Crystal & Symmetry & System & Theory & Average nearest-neighbour interatomic distance [angstrom] & Mean bond length between the Bi site and its 4 nearest neighbours [angstrom] \\
\hline
GaIn4AsBi4 & R3m, #160 & lattice fixed to that of GaIn4AsSb4 & r2SCAN & 2.746 & 2.812 \\